Compound  Symmetry  System  expt.  Functional  Remark  Result
chalcopyrite silver aluminium telluride  -  temperature: 300  -  PBEsol  -  lattice thermal conductivity κl parallel to c at room temperature from Boltzmann transport calculations with the PBEsol functional 2.04 W/(m K)
LiBaSb  P63/mmc  -  -  r2SCAN+rVV10  -  nearest-neighbour Li–Sb distance 2.83 Å; nearest-neighbour Li–Ba distance 3.63 Å
BaDy2MnO5  Pnma  at 300 K  -  r2SCAN+U  -  lattice thermal conductivity along the a axis within a single 100 nm grain 2.2 W/(m K); b-axis κph within one 100 nm crystallite 2.9 W/(m K); lattice thermal conductivity along the c axis within a single 100 nm grain 2.0 W/(m K)
caesium hexafluorohafnate  P-3m1  constrained to the Fr2HfF6 lattice  -  PBEsol  without LO-TO splitting  highest optical phonon frequency at Γ 565 1/cm
Fe3Zn  Fm-3m  -  -  MACE-MPA-0 (machine-learned potential)  -  ΔEf 0.05 eV atom⁻¹
Bi3O4Cl  P4/mmm  -  -  r2SCAN  -  energy above hull (E_hull) 4 meV/atom; E_coh 3.79 eV atom⁻¹; ρ 8.61 g/cc; formation energy with SOC -1.173 eV atom⁻¹
Sr2MoO5  C2/m  -  -  r2SCAN  -  ΔEf -2.74 eV atom⁻¹
ThSi2-type yttrium disilicide  I4_1/amd  +3% [100] uniaxial strain  -  MVS  -  average DOS within approximately ±0.2 eV of the Fermi level 0.424 states/eV per atom
CaScMg6  P-6m2  -  -  r2SCAN  -  bare conduction-electron plasma energy Ep 4.15 eV; minimum Drude plasma frequency over polarization directions 3.89 eV; lowest plasmon energy 10.89 eV; localized surface plasmon resonance quality factor −ε1/ε2 at 633 nm 0.80; solar absorptance of an opaque sample 28 %; T_vis of a 10 nm film 29 %
CoMnCrO4  P4_122  -  -  r2SCAN+U  -  effective valence band density of states (300 K) 4.5e+20 cm^-3; spacing between the uppermost valence band and the next one of like spin 0.13 eV; magnitude of the VBM offset between spin channels 1.59 eV
I-42d SiO2(001) on Pm-3m RbCaF3(100)  -  -  -  r2SCAN+rVV10  -  shortest interatomic distance across the interface 1.61 Å
AuIrSe2  R-3m  -  -  r2SCAN  -  m*_DOS (electrons) 1.1 m0; conduction-band effective DOS at room temperature 2.8e+19 cm^-3; energy separation between the two lowest conduction bands 2.27 eV; valence-band hole effective mass 0.88 m0; effective hole mass for density of states calculations 3.4 m0; effective valence band density of states (300 K) 1.6e+20 cm^-3
scacchite (manganese dichloride)  -  temperature: 300 K  -  r2SCAN+U+rVV10  -  50% quantile of the κL-weighted phonon frequency distribution 57 1/cm; 90% quantile of the κL-weighted phonon frequency distribution 138 1/cm
TiNiPt6  P4/mmm  -  -  r2SCAN  -  g(EF) 0.95 per eV per atom
BaZrO3  R-3c  electrons  -  HSE06 + spin-orbit coupling  -  Seebeck coefficient α for a doping density of 1e+18/cm³ at 900 K -689 μV K⁻¹; Seebeck coefficient α for a doping density of 1e+19/cm³ at 900 K -491 μV K⁻¹; Seebeck coefficient α for a doping density of 1e+20/cm³ at 900 K -297 μV K⁻¹; Seebeck coefficient α for a doping density of 1e+21/cm³ at 900 K -129 μV K⁻¹
NZP-type rubidium zirconium phosphate  -  N atom occupying an O lattice site, 36f lattice site located at 0.05, 0.21, 0.2  -  r2SCAN with HSE06 band edges  -  FWHM at room temperature of the luminescence from electron capture by a centre of charge 0 0.87 eV
silver tetracyanoborate  P-43m  Pt atom occupying a B lattice site, substitution level 1/4  -  r2SCAN+rVV10  -  substitution energy 2.49 eV
In0.4375Al0.5625As/In0.625Ga0.375As0.8125P0.1875 on InP(110)  -  -  -  HSE06 + spin-orbit coupling  -  ΔEc (In0.625Ga0.375As0.8125P0.1875 relative to In0.4375Al0.5625As) -0.548 eV; ΔEv (In0.4375Al0.5625As relative to In0.625Ga0.375As0.8125P0.1875) -0.215 eV; computed Eg(In0.4375Al0.5625As) 1.497 eV; computed Eg(In0.625Ga0.375As0.8125P0.1875) 0.733 eV
Ni(001) on ZrO2(100) (polar orthorhombic hafnia structure)  -  -  Ni on ZrO2: Schottky barrier for electrons 3.2 eV (ALD film on (100) Si, internal photoemission)  r2SCAN+rVV10 with HSE06 band edges  -  Ec − EF at the interface 1.54 eV
MgThUO6  P-31c  -  -  HSE06  -  computed direct band gap 3.74 eV; computed Eg (with SOC) 3.51 eV; computed smallest same-k valence-to-conduction gap with SOC 3.51 eV
Be2HfF8  P4/nnc  -  -  r2SCAN0  -  computed direct band gap 10.43 eV; ρ 4.46 g/cc; decomposition energy ΔEd (compound minus competing phases) 24 meV/atom
zinc orthosilicate phase III  -  vacancy on the O sublattice, Wyckoff 4c, x = 0.39, y = 0.25, z = 0.86, in the chemical potential limit that most favors the defect  -  r2SCAN with HSE06 band edges  further charges may be stable  formation energy with the Fermi level at midgap 1.93 eV
LiPaCS  R-3m  -  -  r2SCAN  -  band center ε_3p − E_VBM of occupied S states -3.71 eV
Co5Al  P-62m  neutral vacancy on the Co sublattice (next to 2 Al and 10 Co), supercell of 36 atoms, under aluminum-rich conditions  -  r2SCAN  -  E_form 1.54 eV